Calculated properties

Calculations on Ru2MoAl7Co (Cm, no. 8) with AM05 (remark: doubtful: it includes the strain energy of another functional's geometry) yield a formation energy of -0.38 eV per atom.
Calculations on Ta3Au (P4/mmm, no. 123) with r²SCAN yield a mean Bader charge (Ta) of 0.47 e and a mean Bader charge (Au) of -1.41 e.